We ran r²SCAN on PrCrB4 [Pbam] and found that its shear modulus is 181 GPa, its Young's modulus of elasticity is 410 GPa, its negative ratio of transverse to axial strain is 0.14, its ρ$_{calc}$ is 6.09 g/cm^3, its bulk modulus B is 187 GPa and its A$_{U}$ is 0.11.
When cubic TiCu$_{4}$Au [F-43m, no. 216] is calculated with r²SCAN, the shear modulus is 74.3 GPa, the Young's modulus of elasticity is 194 GPa, the negative ratio of transverse to axial strain is 0.31, the ρ$_{calc}$ is 10.6 g/cm^3, the bulk modulus B is 169 GPa and the A$_{U}$ is 0.05.